Calculated properties

Compound  Space group  Functional  Stiffness coefficient c15 [GPa]
CaMn(CO3)2  R-3  r²SCAN+U  -8.8